DFT results

PBE gives orthorhombic calcium strontium zirconium oxide CaSrZr2O6 [Cmmm] a volume of the conventional unit cell of 277.5 Å³ and a number of formula units Z of 2.
WC predicts that AuAg [P21/m] has a unit cell volume of 68.93 Å³, a number of formula units Z of 2 and a volume per atom of 17.23 Å³.